Within PET-OMAD-S (machine-learned potential), orthorhombic MgZrTa [Cmme, No. 67] is found to have a cell volume of 243.2 Å³ and a number of atoms in the cell of 12.
Within r2SCAN+rVV10, orthorhombic GaTi4VO12 [Pmma, No. 51] is found to have a unit cell volume (36 atoms) of 365.8 Å³.